Computed values

| Compound | Space group | System | Functional | Remark | Result |
|---|---|---|---|---|---|
| La8GeP5 | I-4 | - | r²SCAN+rVV10 | - | G-modulus 34.7 GPa; Young's modulus E 89.2 GPa; Poisson's ratio (μ) 0.28; theoretical density 6.01 g cm⁻³; bulk modulus under hydrostatic loading 68.7 GPa; universal anisotropy index (5G_V/G_R + K_V/K_R − 6) 0.21 |
| Sc5KS8 | C2/m, monoclinic | - | r²SCAN | - | E_above_hull 13 meV atom⁻¹; cohesion energy 5.34 eV per atom; theoretical density 2.73 g cm⁻³ |
| Sn7HfMg7GeF48 | P1, triclinic | - | r²SCAN | - | self-trapping energy E_ST of a hole 1.72 eV; self-trapped hole (STH) level above E_v 3.27 eV |
| MgTiRhAl | F-43m | - | r²SCAN | signs depend on the cell's orientation | r41 Pockels coefficient -0.69 pm/V |
| Sr2OCN2 | R-3m, rhombohedral | - | r²SCAN | - | computed rate of change of the minimum vertical gap with the natural logarithm of volume 1.00 eV; bulk modulus under hydrostatic loading 73.5 GPa |
| indium(III) chloride (InCl3) | C2/m, monoclinic | - | r²SCAN+rVV10 | - | phonon free energy at 50 K 30 meV atom⁻¹; phonon free energy at 100 K 26 meV atom⁻¹; phonon free energy at 200 K 5 meV atom⁻¹; phonon free energy at 298 K -27 meV atom⁻¹; phonon free energy at 600 K -166 meV atom⁻¹; phonon free energy at 1000 K -411 meV atom⁻¹ |
| MoCaF6 | R-3, rhombohedral | - | r²SCAN+U | - | computed smallest direct gap 2.02 eV |
| ScYSe2 | R-3m, rhombohedral | - | r²SCAN | - | principal EFG component V_zz at the Y site -0.24 ×10²¹ V/m²; asymmetry parameter of the electric field gradient at Y 0.00; principal EFG component V_zz at the Sc site 0.01 ×10²¹ V/m²; principal EFG component V_zz at the Se site -0.01 ×10²¹ V/m² |
| Ga2ZnTe2Se2 | P1, triclinic | - | r²SCAN and r²SCAN+rVV10 | - | maximum polar-mode LO frequency ω_LO 259 cm⁻¹ |
| In2Ga6P7As | R3m | Hg substituting for Ga (site 6 of 6), 1 in 18 | LDA | - | computed widest DOS gap near the Fermi level E_F 0.460 eV; computed E_LUMO − E_HOMO 0.000 eV |
| Ga3InBa | I-4m2, tetragonal | - | MS2 | - | atomic volume 23.8 Å^3/atom |
| Ca2RhIr3As4 | P-4m2 | - | r²SCAN | - | n(Rh 4d) per atom summed over filled states 8.3; Rh 4d-band center vs. E_F (occupied states) -2.97 eV; n(Ir 5d) per atom summed over filled states 8.0; Ir 5d-band center vs. E_F (occupied states) -3.34 eV; n(As 4s) per atom summed over filled states 1.6; As 4s-band center vs. E_F (occupied states) -12.37 eV |
| YInTe2 | P2/m | - | r²SCAN+rVV10 | - | compression modulus 30 GPa |
| SnInAgY | Pmmm, orthorhombic | - | r²SCAN | - | elastic modulus c44 36.4 GPa; elastic modulus c55 44.4 GPa; elastic modulus c66 47.1 GPa |
| VNb4MgO12 | P1, triclinic | - | r²SCAN+U | - | elastic modulus c45 -1.0 GPa; elastic modulus c46 5.5 GPa; elastic modulus c56 -9.7 GPa |
| Mn3(PO4)2 | P21/c | - | r²SCAN+U shifted to the HSE06 gap | - | refractive index extrapolated to infinite wavelength 1.63; ε_inf 2.67; optical constant n at 589 nm 1.65; optical anisotropy Δn in the long-wavelength limit 0.032; double refraction for 589 nm light 0.034; Abbe no. 58 |